crystal; theory; remark; glass-limit thermal conductivity at 300 K from Cahill's formula [W/m-K]; Cahill–Pohl κ_min(T → ∞) [W/m-K]; speed of sound (longitudinal) [km s⁻¹]; transverse speed of sound [km s⁻¹]
a-SiKNaOx (Si:K:Na = 54:30:16); r²SCAN+rVV10; "a learned potential made the glass; the cells have voids"; 0.80; 0.87; 4.60; 2.61
amorphous tantalum zirconium oxide (Zr/(Ta+Zr) = 0.18); r²SCAN+rVV10; a learned potential made the glass; 0.79; 0.86; 4.22; 2.29
amorphous Ge34Se42Te24; r²SCAN+rVV10; "a learned potential made the glass; its conductivities tend to be high"; 0.27; 0.27; 2.30; 1.28
amorphous silicon calcium oxide (Ca/(Si+Ca) = 0.15); r²SCAN+rVV10; a learned potential made the glass; 1.0; 1.2; 5.68; 3.35
a-In–Ge–Se (11 at.% In, 19 at.% Ge and 70 at.% Se); r²SCAN+rVV10; "a learned potential made the glass; its conductivities tend to be high"; 0.27; 0.27; 2.25; 1.22
a-AlSiHfLaOx (Al:Si:Hf:La = 50:20:18:12); r²SCAN+rVV10; a learned potential made the glass; 1.1; 1.3; 5.75; 3.11
amorphous Si90Ge10 oxide; r²SCAN+rVV10; a learned potential made the glass; 1.0; 1.1; 5.68; 3.43
a-SiO2-CaO-Na2O-MgO (13.2 mol% Na2O, 10.4 mol% CaO and 5.9 mol% MgO, balance SiO2); r²SCAN+rVV10; a learned potential made the glass; 0.96; 1.1; 5.27; 3.02
a-As–Sb–Se (42 at.% As, 6 at.% Sb and 52 at.% Se); r²SCAN+rVV10; "a learned potential made the glass; its conductivities tend to be high"; 0.26; 0.27; 2.19; 1.17
a-HfTaGeOx (Hf:Ta:Ge = 41:37:22); r²SCAN+rVV10; a learned potential made the glass; 0.81; 0.88; 4.27; 2.30